Within RPBE, the (10-10) surface of ReRu (R-3m) (6.3 Å film) is found to have a workfunction of 4.42 eV.

L21 Pd2ZrAl (111) was studied in r2SCAN, where its workfunction equals 4.59 eV.